{"formula": "2H-YCuO2", "sg": "P63/mmc", "xc": "DFT (r2SCAN)", "electron occupation of the 4d subshell per yttrium atom": 1.2, "band center ε_4d − E_VBM of occupied Y states [eV]": -3.79, "electron occupation of the 3d subshell per copper atom": 9.6, "band center ε_3d − E_VBM of occupied Cu states [eV]": -1.01, "electron occupation of the 2p subshell per oxygen atom": 5.0, "band center ε_2p − E_VBM of occupied O states [eV]": -3.65}
{"formula": "TiIr5", "sg": "Cmmm", "xc": "DFT (r2SCAN)", "total DOS at the Fermi energy calculated with SOC [per eV per atom]": 0.80, "E_coh (SOC) [eV/atom]": 6.59}
{"formula": "TbAgPb", "sg": "P63mc", "case": "electrons", "xc": "r²SCAN + SOC", "remark": "The undoped crystal's own electrons and holes change the coefficient by 10 μV/K or more up to 10²¹ per cm³ at 300 K, up to 10²¹ at 600 K and up to 10²¹ at 900 K, and the second set's often at heavier doping and lower temperature too. Those values hang on the overlap, and on giving electrons and holes the same relaxation time. r2SCAN can close a real gap. In the DFT code and without spin-orbit coupling, HSE06 gives these bands no gap", "Seebeck coefficient S at room temperature and doping concentration 1e+18 cm⁻³ [μV/K]": -16, "Seebeck coefficient S at room temperature and doping concentration 1e+19 cm⁻³ [μV/K]": -16, "Seebeck coefficient S at room temperature and doping concentration 1e+20 cm⁻³ [μV/K]": -16, "Seebeck coefficient S at room temperature and doping concentration 1e+21 cm⁻³ [μV/K]": -16}
{"formula": "Cr3GaTiSe8", "sg": "R3m", "case": "spins parallel", "xc": "M06-SX", "net magnetic moment μ [μB per atom]": 0.69}